{"compound": "Ra2LaAsO6", "space_group": "Fm-3m", "method": "PET-MAD-S 1.6 (machine-learned potential)", "remark": "without LO-TO splitting", "highest-frequency Γ mode without LO–TO splitting [1/cm]": 644}
{"compound": "Ti5Nb5Si6", "space_group": "Cm", "method": "HSE12", "N(E) within ~0.4 eV of E_F [states/eV per atom]": 0.480}
{"compound": "Mg2Pt3Ga2", "space_group": "R-3m", "method": "r2SCAN meta-GGA", "remark": "metallic, and in good metals electrons carry most of the heat", "ratio of bulk to shear moduli (K/G)": 2.12, "P-wave velocity V_P [km/s]": 4.41, "transverse sound velocity [km/s]": 2.37, "mean sound velocity v_m [km/s]": 2.65, "Debye characteristic temperature [K]": 311, "glass limit of κ_lat [W/(m K)]": 0.79}
{"compound": "Li2AuPS4", "space_group": "I-4", "method": "r2SCAN shifted to the HSE06 gap", "n(E ⊥ c) at 589 nm": 2.42, "refractive index at 589 nm for light polarized along c": 2.55}
{"compound": "RbCaMnCl5", "space_group": "C2/c", "method": "r2SCAN+U+rVV10", "occupation n_4p per Rb atom": 6.0, "centre of gravity of the occupied Rb 4p states with respect to the top of the valence band [eV]": -8.76, "occupation n_3d per Mn atom": 5.2, "centre of gravity of the occupied Mn 3d states with respect to the top of the valence band [eV]": -2.37, "occupation n_3p per Cl atom": 5.7, "centre of gravity of the occupied Cl 3p states with respect to the top of the valence band [eV]": -1.66}
{"compound": "ScHf2Cu9", "space_group": "C2/m", "system": "Au substitutional on Cu (site 3 of 3), 1 in every 27 substituted", "method": "DFT (PBEsol)", "energy of substitution [eV]": -0.26}
{"compound": "chalcopyrite silver aluminium sulfide", "system": "native Al interstitial", "method": "r2SCAN with HSE06 band edges", "unpaired-electron count n_unp at a net charge of +3": 0.00, "unpaired-electron count n_unp at a net charge of +2": 1, "unpaired-electron count n_unp at a net charge of +1": 0.00, "unpaired-electron count n_unp at a net charge of 0": 1, "unpaired-electron count n_unp at a net charge of -1": 0.00}
{"compound": "Mo3Fe", "space_group": "Cmmm", "method": "r2SCAN meta-GGA", "imaginary dielectric function ε_2 (interband only) at 3 eV": 26, "imaginary dielectric function ε_2 (interband only) at 5 eV": 15}